Simulation summary

With DFT (r2SCAN), we obtain for tetragonal NaNpS2 (space group #141) an electron density of states mass of 0.31 m_e, an effective density of conduction states at 300 K of 4.3e+18 per cm³, a distance to the next conduction band of its spin of 0.20 eV, a distance to the conduction bottom of the other spin of 0.63 eV, a hole mass of 2.1 m_e and a hole density of states mass of 1.3 m_e. Calculations on triclinic Fe2P2O7 (iron(II) pyrophosphate) (space group #2) with r2SCAN+U yield a largest spin moment within a sphere of 3.43 μB. Calculations on orthorhombic C6H2Br2N2O (space group #19) (under 4 GPa) with SOGGA11 yield a hole mass (harmonic mean over directions) of 4.706 m_e. Calculations on rhombohedral Hf4C3N (space group #166) with DFT (r2SCAN) yield a states at the Fermi level per eV per atom of its element (Hf 5d) of 0.18, a states at the Fermi level per eV per atom of its element (C 2p) of 0.10 and a states at the Fermi level per eV per atom of its element (N 2p) of 0.062.